Compound; Symmetry; Theory; net magnetization [Bohr magnetons per atom]
CuO₁₄S₂Te₂Y₂; P-1; r2SCAN; 0.0
rock-salt GaN; -; HSE06; 0.0
Fe₂V₃W; Cmmm; r2SCAN; 0.3
YMnAsO6; P312; r2SCAN; 0.0
BaCdO₅Pu; C2/c; r²SCAN+U; 0.0
Ce₂Ge₅Rh₃; Ibam; r2SCAN; 0.0
CuFeGe₂Lu; I-4m2; PBEsol; 0.0
Ga₅PtTi₆; Immm; r2SCAN; 0.0